Q: What does MS2 give for HfTi2B6 (P6/mmm)?
A: The volume of the unit cell (9 atoms) is 80.60 Å³.

Q: What does r²SCAN give for PrTlTe2 (R-3m)?
A: The volume of the unit cell (hexagonal axes) is 445.7 Å³, the number of atoms in the cell is 12 and the volume per atom is 37.14 Å³.

Task: estimate the PBE result for PdPt3Ge2Si2 (Pm).
Answer: volume of the unit cell (8 atoms) 128.8 Å³ and volume per atom 16.09 Å³

Task: estimate the r2SCAN+U result for Sr2NiIrO6 (P2_1/c).
Answer: volume of the unit cell 243.6 Å³, number of atoms in the cell 20 and volume per atom 12.18 Å³

Q: What does SevenNet-0 (machine-learned potential) give for Mg2Mn5Se2Te5 (R3m) (remark: not the ground state)?
A: The volume of the unit cell (hexagonal axes, Z = 3) is 1297 Å³ and the volume per atom is 30.89 Å³.

Q: What does PET-OMat-S (machine-learned potential) give for YSc4N5 (I4/mmm)?
A: The volume of the unit cell (Z = 2) is 244.7 Å³.

Q: What does vdW-DF3-opt2 give for MgNi3S4 (P-43m)?
A: The volume of the unit cell is 133.9 Å³ and the number of formula units Z is 1.

Q: What does r²SCAN give for ZnSb2O4 (P42/mbc)?
A: The volume of the unit cell (28 atoms) is 435.7 Å³.

Task: estimate the r2SCAN+rVV10 result for AgCd2InSe2S2 (Cm).
Answer: volume of the unit cell (16 atoms) 420.3 Å³ and volume per atom 26.27 Å³

Q: What does MACE-MPA-0 (machine-learned potential) give for Ba3SrHf2O8 (Amm2)?
A: The volume of the unit cell (28 atoms) is 470.4 Å³.

Q: What does PBEsol give for CaHF (Pmc21)?
A: The volume of the unit cell is 142.4 Å³ and the number of formula units Z is 4.

Task: estimate the HSE06 result for Ba2CaMgCd2P2As2 (Cm).
Answer: volume of the unit cell (Z = 2) 525.6 Å³

Q: What does PBEsol give for CaAu5 (P6/mmm)?
A: The volume of the unit cell (6 atoms) is 120.7 Å³.

Q: What does r²SCAN give for NiPt6Cu (Fm-3m)?
A: The volume of the unit cell (Z = 4) is 458.6 Å³ and the volume per atom is 14.33 Å³.

Task: estimate the LDA result for Cs3Ag3Sb2 (R-3m).
Answer: volume of the unit cell (hexagonal axes, 24 atoms) 820.1 Å³

Task: estimate the SevenNet-0 (machine-learned potential) result for Al5P2As3 (R3m).
Answer: volume of the unit cell (hexagonal axes) 671.1 Å³, number of formula units Z 3 and volume per atom 22.37 Å³

Q: What does r²SCAN give for Pb(N3)Br (Pnma)?
A: The volume of the unit cell is 381.6 Å³ and the number of formula units Z is 4.

Q: What does vdW-DF3-opt1 give for lanthanum aluminium oxide (Imma)?
A: The volume of the unit cell (Z = 4) is 218.0 Å³.

Task: estimate the r²SCAN result for CuSiAsS (R3m).
Answer: volume of the unit cell (hexagonal axes) 228.1 Å³, number of formula units Z 3 and volume per atom 19.00 Å³

Task: estimate the r2SCAN+D3(BJ) result for ordered W0.5Mo0.5S0.75Se1.25 (Cm).
Answer: volume of the unit cell 468.1 Å³, number of atoms in the cell 24 and volume per atom 19.50 Å³

Task: estimate the PBE result for CaRu2HfO6 (R32).
Answer: volume of the unit cell (hexagonal axes) 337.3 Å³, number of atoms in the cell 30 and volume per atom 11.24 Å³

Task: estimate the PBEsol result for CdHgS2 (P-4m2).
Answer: volume of the unit cell 200.2 Å³ and number of atoms in the cell 8

Task: estimate the PBEsol result for Cs2SrMnBr6 (Fm-3m).
Answer: volume of the unit cell 1392 Å³, number of formula units Z 4 and volume per atom 34.81 Å³

Task: estimate the HSE06 result for CaCuP2O7 (P2_1/c).
Answer: volume of the unit cell (44 atoms) 527.6 Å³

Q: What does MACE-MPA-0 (machine-learned potential) give for Ni6MgAlC2 (P4/mmm)?
A: The volume of the unit cell (10 atoms) is 108.8 Å³ and the volume per atom is 10.88 Å³.

Task: estimate the PBEsol result for Fe4Ni5Al10 (I4/m).
Answer: volume of the unit cell 455.2 Å³ and number of formula units Z 2

Q: What does rigid-ion Morse (force field) give for Sr2MnO3 (C2/c) (remark: not the ground state)?
A: The volume of the unit cell is 769.4 Å³ and the number of formula units Z is 8.

Q: What does PBEsol give for eta2-AlCu (C2/m)?
A: The volume of the unit cell (Z = 10) is 274.3 Å³.

Task: estimate the r2SCAN+rVV10 result for V2CAs2 (R-3m).
Answer: volume of the unit cell (hexagonal axes) 222.0 Å³ and number of formula units Z 3

Task: estimate the r2SCAN+U result for MnMo2O4 (Fd-3m).
Answer: volume of the unit cell 702.2 Å³ and number of formula units Z 8

Q: What does TM give for Pd2AgSn (P4/mmm)?
A: The volume of the unit cell is 65.80 Å³ and the number of formula units Z is 1.

Q: What does r²SCAN give for Y3ZnSi2 (Pnma)?
A: The volume of the unit cell (24 atoms) is 545.3 Å³.